DFT results

According to r²SCAN, Y3Ag2Ga (P4/mmm) has a lowest optical phonon at the zone centre (negative if imaginary) of 66.22 cm⁻¹.